{"formula": "α-NbO2", "case": "+1.2% shear strain between [001] and [110]", "xc": "HSE06 hybrid DFT", "theoretical band gap [eV]": 1.47, "expt.": "unstrained NbO2 (I41/a): band gap 0.88 eV"}
{"formula": "As1 O3 Sc1", "sg": "C2/c", "xc": "r2SCAN meta-GGA", "isochoric specific heat at 298 K [J/(g K)]": 0.569}
{"formula": "Gd2 Mn1 O7 Sb1", "sg": "Imma", "xc": "r2SCAN+U", "magnetisation [T]": 0.93}
{"formula": "O11 Se2 V2", "sg": "C2/c", "case": "at 300 K", "xc": "r2SCAN meta-GGA", "lattice thermal conductivity [W/(m K)]": 2.7, "isotopically pure lattice thermal conductivity [W/(m K)]": 2.7, "lattice thermal conductivity in 100 nm grains [W/(m K)]": 2.1, "lattice thermal diffusivity [mm²/s]": 1.2, "isochoric heat capacity [MJ/(m³ K)]": 2.25, "heat capacity weighted anharmonic linewidth percent of frequency": 2.3}
{"formula": "Ag2 F1 S1", "sg": "Imma", "xc": "r2SCAN meta-GGA", "unscreened plasma energy of free electrons [eV]": 3.32, "least unscreened plasma energy over polarisations [eV]": 1.90, "lowest plasmon [eV]": 2.36, "width of clear window above plasmon [eV]": 0.52, "plasmonic quality −ε1/ε2 at 633 nm": 0.51, "sunlight absorbed by an opaque piece [%]": 55}
{"formula": "C1 Ge13", "sg": "I-4m2", "xc": "optB86b-vdW", "remark": "doubtful: it includes the strain energy of another functional's geometry", "energy of formation [eV per atom]": 0.19}
{"formula": "Pt1 Rh5 Zn6", "sg": "Cmmm", "xc": "r2SCAN meta-GGA", "energy of formation [eV per atom]": -0.49}
{"formula": "ScHfAu", "sg": "C2/m", "xc": "r2SCAN meta-GGA", "interband ε2 (0.5 eV)": 80, "interband ε2 (0.75 eV)": 46, "interband ε2 (1 eV)": 32, "interband ε2 (1.25 eV)": 26, "interband ε2 (1.5 eV)": 21, "interband ε2 (2 eV)": 18}
{"formula": "In3 La2 Si2", "sg": "C2/m", "xc": "r2SCAN meta-GGA", "resistivity times mean free path along worst axis [×10⁻¹⁶ Ω m²]": 25.6}
{"formula": "Al1 Ga2 In1 O6", "sg": "C2/c", "xc": "r2SCAN meta-GGA", "shear modulus [GPa]": 79, "Young's modulus [GPa]": 207}
{"formula": "Al1 In1 O6 Ru1", "sg": "P-31c", "xc": "r2SCAN meta-GGA", "mean Bader basin volume (In) [Å³]": 11.6, "mean Bader basin volume (Al) [Å³]": 3.1, "mean Bader basin volume (Ru) [Å³]": 9.3, "mean Bader basin volume (O) [Å³]": 12.2}
{"formula": "AgTiTeO6", "sg": "C2/c", "xc": "r2SCAN meta-GGA", "bulk modulus [GPa]": 95}
{"formula": "Cs6 Ga1 Sb3", "sg": "P2_1/m", "case": "neutral vacancy on the Ga sublattice, Ga-rich", "xc": "r2SCAN+rVV10", "remark": "ends as Sb on Ga's site beside a vacancy of Sb", "unrelaxed formation energy [eV]": 2.87, "change of net moment [μB]": 1}
{"formula": "N1 Ta1 Ti1", "sg": "P4/mmm", "xc": "r2SCAN meta-GGA", "energy of formation [eV per atom]": -1.22}
{"formula": "monoclinic Ag2SiS3(001) covered by tetragonal PaAs2(001)", "xc": "r2SCAN+rVV10", "remark": "this method failed a lab check: work of separation", "work of separation [J/m²]": 0.691}
{"formula": "Mg3 Se2 Te1", "sg": "Cc", "case": "interstitial Se", "xc": "r2SCAN+rVV10 with HSE06 band edges", "zero phonon line (hole capture at charge -2) [eV]": 2.48, "relaxation energy (hole capture at charge -2) [eV]": 0.67, "mean phonon energy (hole capture at charge -2) [meV]": 22, "lower bound on the Huang Rhys factor (hole capture at charge -2)": 29.9, "classical barrier to nonradiative capture (hole capture at charge -2) [eV]": 1.23, "emission peak if radiative (hole capture at charge -2) [eV]": 1.81}
{"formula": "BiCu3S3", "sg": "P212121", "xc": "r2SCAN meta-GGA", "shear modulus [GPa]": 14, "Young's modulus [GPa]": 39}
{"formula": "RhCuAuIn", "sg": "Pmmm", "xc": "r2SCAN meta-GGA", "field gradient Vzz (Rh) [×10²¹ V/m²]": -5.39, "field gradient's asymmetry (Rh)": 0.31, "field gradient Vzz (Cu) [×10²¹ V/m²]": -3.05, "field gradient's asymmetry (Cu)": 0.99, "quadrupole coupling size (Cu) [MHz]": 16.2, "highest NQR line (Cu) [MHz]": 9.32}
{"formula": "Ag2 Ba1 F8 Ti1", "sg": "P2/m", "case": "electron transport", "xc": "HSE06 with spin–orbit coupling", "remark": "The electrons are so heavy that they may hop rather than move in bands, which the calculation assumes", "Seebeck coefficient at 600 K (doping 1e+18 per cm³) [μV/K]": -799, "Seebeck coefficient at 600 K (doping 1e+19 per cm³) [μV/K]": -600, "Seebeck coefficient at 600 K (doping 1e+20 per cm³) [μV/K]": -402, "Seebeck coefficient at 600 K (doping 1e+21 per cm³) [μV/K]": -208}
{"formula": "Fe1 Lu1 N1 O1", "sg": "P4/mmm", "case": "spins 90° spiral", "xc": "AM05", "theoretical band gap [eV]": 0.00}
{"formula": "P2 S3 Sc6 Si1", "sg": "C2/m", "xc": "r2SCAN meta-GGA", "states at the Fermi level per eV per atom of its element (Sc 3d)": 0.47, "states at the Fermi level per eV per atom of its element (Si 3p)": 0.12, "states at the Fermi level per eV per atom of its element (P 3p)": 0.060, "states at the Fermi level per eV per atom of its element (S 3p)": 0.055}
{"formula": "Ac1 O6 Sr2 Ta1", "sg": "P2_1/c", "xc": "r2SCAN meta-GGA", "field gradient Vzz (Sr) [×10²¹ V/m²]": -6.12, "field gradient's asymmetry (Sr)": 0.53, "quadrupole coupling size (Sr) [MHz]": 45.2, "highest NQR line (Sr) [MHz]": 7.35, "field gradient Vzz (Ac) [×10²¹ V/m²]": -17.9, "field gradient's asymmetry (Ac)": 0.98}
{"formula": "As2 Ba1 Mg2 O8", "sg": "R-3", "case": "electron transport", "xc": "r2SCAN with spin–orbit coupling", "Seebeck coefficient at 300 K (doping 1e+18 per cm³) [μV/K]": -391, "Seebeck coefficient at 300 K (doping 1e+19 per cm³) [μV/K]": -202, "Seebeck coefficient at 300 K (doping 1e+20 per cm³) [μV/K]": -63}
{"formula": "Ac1 Na1 O1 Se1", "sg": "P4/nmm", "xc": "r2SCAN meta-GGA", "mean electron mass [electron masses]": 0.28}
{"formula": "diamond-cubic Ge", "sg": "Fd-3m", "case": "Al on Ge's site next to N on Ge's site", "xc": "HSE06 hybrid DFT", "transition level above valence band (0/-2) [eV]": 0.53, "transition level below conduction band (0/-2) [eV]": 0.21}
{"formula": "Au1 Sn2", "sg": "I4/mcm", "xc": "r2SCAN meta-GGA", "field gradient Vzz (Sn) [×10²¹ V/m²]": 7.02, "field gradient's asymmetry (Sn)": 0.95}
{"formula": "Ba1 Ca1 Pt4", "sg": "F-43m", "xc": "r2SCAN meta-GGA", "electrons per atom (filled shells, Ba 5p)": 5.9, "band centre from the Fermi level (filled shells, Ba 5p) [eV]": -13.41, "electrons per atom (filled shells, Pt 5d)": 9.2, "band centre from the Fermi level (filled shells, Pt 5d) [eV]": -3.23}
{"formula": "Ag2 Be1 Se4 Sn1", "sg": "I-42m", "xc": "r2SCAN+rVV10", "remark": "may be too low, without LO-TO splitting", "highest phonon frequency [cm-1]": 503}
{"formula": "Al4 Ni3 Pt1", "sg": "R3", "xc": "r2SCAN meta-GGA", "reflectance (450 nm) [%]": 50, "reflectance (550 nm) [%]": 47, "reflectance (633 nm) [%]": 44, "reflectance (650 nm) [%]": 44}
{"formula": "crystalline Cr3V gate electrode on ZrO2, interfacial oxygen 7 nm⁻²", "xc": "r2SCAN meta-GGA", "remark": "a learned potential made the glass", "work function of the parted electrode [eV]": 5.537, "unrelaxed work of separation [J/m²]": 3.457}
{"formula": "Ba1 Cu1 Fe1 O3", "sg": "Pc", "xc": "r2SCAN+U", "energy of formation [eV per atom]": -1.84}
{"formula": "Ba1 O9 Te4", "sg": "C2/c", "case": "vanadium dopant on a Te site, site 8f at 0.11 0.17 0.28", "xc": "r2SCAN with HSE06 band edges", "unpaired electrons (charge +1)": 0.00, "unpaired electrons (charge 0)": 1, "unpaired electrons (charge -2)": 1, "unpaired electrons (charge -3)": 0.00}